compound & space group & theory & result \\
\hline
Ta₅Nb₆Re₃Os₄ & No. 65 & r2SCAN meta-GGA & conventional cell volume 591.1 Å³; number of atoms in the cell 36 \\
ScZrCr₄ & No. 119 & r2SCAN meta-GGA & conventional cell volume (Z = 2) 206.2 Å³ \\